Crystal  Symmetry  Theory  Remark  Result
Zr$_{2}$TaMn$_{3}$  P4/mmm, no. 123  r2SCAN  doubtful: the cells may be in different spin or electronic states, so their differences needn't come from the stated change; another spin order may be lower  net moment 5.59 μB/formula unit
Ba$_{8}$V$_{7}$O$_{22}$  C2/m, no. 12  r2SCAN+U  the magnetic order is undecided  total spin moment per formula unit 7.00 μB
Mn₂AsBr  P3m1  LDA  -  magnetic moment 0.01 μB per formula unit
InAlO$_{3}$  R3c, no. 161  PBE  -  magnetic moment 0.00 μB per formula unit
VFeIrPt  Pmmm, no. 47  r2SCAN-L  doubtful  net magnetic moment 1.71 μB/formula unit
InIrO$_{4}$  P2/c, no. 13  r2SCAN  -  total magnetization per formula unit 0.00 μ_B
Cu₂ZrGeS₄  Pm  PBE  -  magnetic moment 0.00 μB per formula unit
Rh$_{4}$Ni$_{3}$Ge  I4/mmm, no. 139  vdW-DF-C09  -  net magnetisation 1.05 μB per formula unit
columbite CoNb$_{2}$O$_{6}$  -  RPBE  -  magnetic moment per formula unit 3.00 μB
HfCo$_{4}$P$_{2}$  P4$_{2}$/mnm, no. 136  PBE  other calculations of this phase find no net moment  magnetic moment per formula unit 1.16 μB
MnRuSi$_{2}$  P2$_{1}$, no. 4  r2SCAN  the magnetic order is undecided  total magnetization per formula unit 0.00 μ_B
Cu$_{2}$SO$_{4}$  Fddd, no. 70  r2SCAN+D4  -  total spin moment 0.00 μB/formula unit
CrFePt₂  Pmmm  PBEsol  -  total magnetic moment 0.00 μB per formula unit
Mn2SbBr  P3m1  rVV10  -  magnetic moment 0.02 μB/formula unit
TaVPd$_{10}$  C2/m, no. 12  r2SCAN  another spin order may be lower  total spin moment per formula unit 1.75 μB
YNiP  P6$_{3}$/mmc, no. 194  PBE  -  net magnetic moment 0.00 μB per formula unit
Bi2SiSe4  R-3m  rev-vdW-DF2  -  magnetic moment per formula unit 0.00 μB
WOBr$_{3}$  P-1, no. 2  r2SCAN+rVV10  -  magnetic moment 0.00 μB/formula unit
Zn$_{4}$CoO$_{5}$  P3m1, no. 156  r2SCAN+U  -  magnetic moment per formula unit 0.00 μB
Ba$_{9}$BiV$_{5}$O$_{24}$  Cm, no. 8  r2SCAN  -  magnetic moment per formula unit 0.00 μB
SCl$_{3}$  C2/m, no. 12  r2SCAN+D4  -  total magnetic moment per formula unit 0.00 μB
NaYZrS$_{4}$  P2/m, no. 10  r2SCAN  -  total spin moment per formula unit 0.00 μB
B2TeF6  P41  r2SCAN+rVV10  -  net moment per formula unit 0.00 μB
Ni$_{21}$C$_{6}$Sb$_{2}$  Fm-3m, no. 225  PBE  -  net magnetisation 0.00 μB per formula unit
MgHgCd$_{2}$S$_{4}$  I-42m, no. 121  r2SCAN+rVV10  -  magnetic moment per formula unit 0.00 μB
Na$_{3}$PuO$_{4}$(OH)$_{2}$  Fdd2, no. 43  r2SCAN  -  net moment per formula unit 1.00 μB
Sc$_{4}$GeSi$_{3}$  Pmm2, no. 25  PBEsol  -  magnetic moment 0.00 μB/formula unit
Sn2HfRuO6  Fm-3m  SCAN  doubtful: the run may have ended in a false, metastable or unconverged electronic or spin state  magnetic moment 0.00 μB per formula unit
NbVO$_{4}$  I4$_{1}$md, no. 109  revPBE  -  magnetic moment 2.00 μB per formula unit
TiFe$_{3}$CoAu  R3m, no. 160  r2SCAN  doubtful; another spin order may be lower  total spin moment 7.99 μB per formula unit
BaCu$_{2}$O$_{4}$  Cmmm, no. 65  r2SCAN+U  -  net magnetic moment 0.00 μB per formula unit
ZnSi4C3N2  Cmc21  r2SCAN  -  total magnetization per formula unit 0.00 μ_B